Simulation summary

Formula & Space group & System & Functional & Result \\
\hline
KCu$_3$Te$_2$ & C2/m, #12 & substitutional F on the Te site (F$_\text{Te}$), site 4i at 0.48 0 0.75, in the growth that favours it most & r²SCAN with HSE06 band edges & formation energy with Fermi level at valence band top (charge +1) 1.45 eV; formation energy with Fermi level at valence band top (charge -1) 1.90 eV \\
Ag$_2$Ti$_4$O$_9$ & C2/m, #12 & Ti monovacancy (V$_\text{Ti}$), site 4i at 0.3 0 0.61, in equilibrium with the phases into which the crystal would decompose & r²SCAN with HSE06 band edges & formation energy with Fermi level at valence band top (charge -3) 4.36 eV; formation energy with Fermi level at valence band top (charge -4) 5.78 eV \\